DFT results

According to r²SCAN, HoScRu2B4 in Pmn2_1 has a logarithmic mean energy of the phonons that couple in r2SCAN of 27.1 meV, a London penetration depth without defects in r2SCAN of 150 nm, a coherence length without defects in r2SCAN of 5 nm, a spread of the superconducting gap over the Fermi surface in r2SCAN of 41 %, a product of λ and the phonons' mean square energy in r2SCAN of 1566 meV² and a thermodynamic critical field at 0 K of 318 mT.